Computed values

| compound | symmetry | functional | result |
|---|---|---|---|
| AuFeZr2F11 | C2/m | PBE+U | unit cell volume (Z = 2) 472.8 Å³ |
| PdSr2O4 | Cmmm, no. 65 | WC | volume of the unit cell 232.3 Å³; number of formula units Z 2 |
| AlNi | Pmmn, no. 59 | PET-MAD-S 1.6 (machine-learned potential) | volume of the unit cell 48.72 Å³; number of formula units Z 2 |
| BiAuPd5 | P4/mmm, no. 123 | r2SCAN | unit-cell volume 124.1 Å³; number of atoms in the cell 7 |
| C2H10ClN2O2P | P21 | r2SCAN+rVV10 | unit cell volume (36 atoms) 307.4 Å³; volume per atom 8.540 Å³ |
| SrAuZnSi2 | I-4m2 | SevenNet-l3i5 (machine-learned potential) | cell volume 195.9 Å³; number of formula units Z 2 |
| NaCl-type LaSb | - | PBE | conventional cell volume 282.2 Å³; number of formula units Z 4 |
| Cu2TeF6 | R-3 | LDA | unit cell volume (hexagonal axes, Z = 3) 306.7 Å³ |